With r2SCAN, we obtain for a configurationally random alloy of Sr₀.₂₅Ba₀.₇₅Cu₂Ga (space group R-3m) a mixing enthalpy of 2.8 meV/atom, an interaction parameter Ω of 0.060 eV per shared site, a D_calc of 6.05 g/cm^3 and a volume expansion relative to Vegard's rule of 0.2 %.